compound  space group  method  energy above hull [meV/atom]  cohesive energy [eV/atom]  density [g/cm³]
C17H16Cl3N3O  P-1  r²SCAN+rVV10  343  4.81  1.52